{"compound": "La5IrGe2", "space_group": "#55", "system": "Mössbauer hyperfine parameters of 193Ir", "method": "DFT (r2SCAN)", "δIS (Ir, rel. to Ir metal) [mm/s]": 3.17}
{"compound": "Zr6Fe5Co", "space_group": "#71", "method": "DFT (r2SCAN)", "highest spin moment in any atom-centred sphere [μ_B]": 1.46}